According to r2SCAN with HSE06 band edges, an Al_Zn center in kesterite SnZnCu₂Se₄ (optimal growth conditions for forming the defect) has a formation energy (EF = Eg/2) of 0.23 eV.
At the r2SCAN with HSE06 band edges level, a Hᵢ center in Sc₃YO₆ [P2₁/m] (optimal growth conditions for forming the defect) shows a formation energy (EF = Eg/2) of 0.61 eV.
At the r2SCAN+rVV10 with HSE06 band edges level, an O_S center in tungstenite (WS₂) [P6₃/mmc] (optimal growth conditions for forming the defect) shows a formation energy (EF = Eg/2) of 0.45 eV.
At the r2SCAN with HSE06 band edges level, N on S's site in Ag2CdSiS4 [Pmn21] (site 2a at 0 0.39 0.87, in the growth that favours it most) shows a formation energy (EF = Eg/2) of 2.49 eV.
At the r2SCAN with HSE06 band edges level, a Cl_O center in Sc₂Ni₂O₇ [Fd-3m] (at (0.34, 0.12, 0.12), Wyckoff 48f, μi from equilibrium with the crystal's decomposition phases) (remark: further charges may be stable) shows a formation energy (EF = Eg/2) of 2.94 eV.
According to r2SCAN+rVV10 with HSE06 band edges, Er on Cd's site in Ag2CdSnS4 [Pc] (in the growth that favours it most) has a formation energy (EF = Eg/2) of 0.93 eV.
According to r2SCAN with HSE06 band edges, F on O's site in alpha-Ga2O3 [R-3c] (in the growth that favours it most) (remark: further charges may be stable) has a formation energy (EF = Eg/2) of -0.80 eV.
According to r2SCAN+rVV10 with HSE06 band edges, an In_Zn center in ZnBr₂ [I4₁/acd] (optimal growth conditions for forming the defect) has a formation energy (EF = Eg/2) of 0.59 eV.